{"compound": "Nb4WMo3", "space_group": "P4/mmm, no. 123", "method": "N12", "volume of the unit cell [Å³]": 131.9, "number of formula units Z": 1, "volume per atom [Å³]": 16.48}
{"compound": "MgSnSb2O8", "space_group": "C2/m, no. 12", "method": "r2SCAN", "volume of the unit cell [Å³]": 323.2, "number of atoms in the cell": 24}
{"compound": "Be(NH2)2", "space_group": "I-42d, no. 122", "method": "optB86b-vdW", "volume of the unit cell [Å³]": 198.2, "number of formula units Z": 4}
{"compound": "HfSi", "space_group": "P63/mmc", "method": "PET-OMat-S (machine-learned potential)", "volume of the unit cell [Å³]": 80.36, "number of atoms in the cell": 4}